Simulation summary

Crystal & Space group & System & measured & Theory & Remark & Result \\
\hline
AuSe & C2/c & - & AuSe (monoclinic, C2/m): formation enthalpy -7.9 kJ/mol (298 K) & r2SCAN meta-GGA & - & ΔE$_{hull}$ 33 meV atom⁻¹; cohesive energy per atom 3.07 eV per atom; density of states at the Fermi energy 0.26 per eV per atom; bare Sommerfeld coefficient 1.22 mJ/(mol K²); theoretical density 10.03 g/cm^3; formation enthalpy with spin-orbit coupling -0.092 eV per atom \\
V$_{6}$GaNi & P$\bar{4}$m2 & 2 + 2 superlattice & - & PBEsol+DMFT & - & linear specific heat coefficient γ 34.840 mJ/(mol K²) \\
Ca$_{3}$Rh$_{4}$Sb$_{4}$ & Immm & - & - & r2SCAN meta-GGA & - & ΔE$_{hull}$ 65 meV atom⁻¹; cohesive energy per atom 4.28 eV per atom; density of states at the Fermi energy 0.66 per eV per atom; bare Sommerfeld coefficient 17.2 mJ/(mol K²); theoretical density 7.32 g/cm^3; formation enthalpy with spin-orbit coupling -0.803 eV per atom \\
ScMgPdIn & F$\bar{4}$3m & - & - & r2SCAN meta-GGA & - & ΔE$_{hull}$ 89 meV atom⁻¹; cohesive energy per atom 3.63 eV per atom; density of states at the Fermi energy 0.30 per eV per atom; bare Sommerfeld coefficient 2.84 mJ/(mol K²); theoretical density 6.51 g/cm^3 \\
La$_{3}$Ag$_{2}$Al$_{9}$ & Immm & - & - & r2SCAN meta-GGA & - & ΔE$_{hull}$ 54 meV atom⁻¹; cohesive energy per atom 3.98 eV per atom; density of states at the Fermi energy 0.41 per eV per atom; bare Sommerfeld coefficient 13.4 mJ/(mol K²); theoretical density 4.92 g/cm^3 \\
ordered Ga$_{0.5}$Al$_{0.5}$As$_{0.5}$Sb$_{0.5}$ & Pmm2 & - & - & PET-OMAD-S (machine-learned potential) & - & softest optical mode frequency at q = 0 (negative if unstable) 69.44 1/cm; direction-averaged CLTE at 300 K 4.816 ppm/°C; overall Grueneisen parameter (T = 300 K) 0.544; C$_{p}$ at 300 K 46.20 J/(mol K); third-law entropy at 298.15 K 66.96 J/(mol K) \\
Y$_{2}$Ni$_{2}$In & Cmmm & - & - & r2SCAN meta-GGA & - & ΔE$_{hull}$ 0.0 meV atom⁻¹; cohesive energy per atom 4.53 eV per atom; density of states at the Fermi energy 0.53 per eV per atom; bare Sommerfeld coefficient 6.20 mJ/(mol K²); theoretical density 6.70 g/cm^3 \\
Ir5Ni & P4/mmm & - & - & PBEsol+DMFT & - & linear specific heat coefficient γ 15.144 mJ/(mol K²) \\
CaCo$_{2}$P$_{2}$ & - & (100) slab, about 8 Å thick (on the ordered crystal's own axes), with Mg for the outermost Ca & - & PBEsol+DMFT & - & linear specific heat coefficient γ 12.465 mJ/(mol K²) \\
amorphous Al$_{23}$Hf$_{14.1}$O$_{62.8}$ & - & - & - & r²SCAN+rVV10 & a learned potential made the glass & phonon contribution to the entropy at 300 K 1.91 k_B per atom; ZPE 81.5 meV atom⁻¹ \\
Y$_{20}$Sn$_{12}$C & P2/m & - & - & r2SCAN meta-GGA & - & ΔE$_{hull}$ 0.0 meV atom⁻¹; cohesive energy per atom 4.79 eV per atom; density of states at the Fermi energy 0.51 per eV per atom; bare Sommerfeld coefficient 39.3 mJ/(mol K²); theoretical density 5.83 g/cm^3; formation enthalpy with spin-orbit coupling -0.874 eV per atom \\
Bi16Te3 & R-3m & - & - & r²SCAN+rVV10 & - & cohesive energy per atom 2.61 eV per atom; density of states at the Fermi energy 0.06 per eV per atom; bare Sommerfeld coefficient 2.9 mJ/(mol K²); theoretical density 9.24 g/cm^3; formation enthalpy with spin-orbit coupling -0.052 eV per atom \\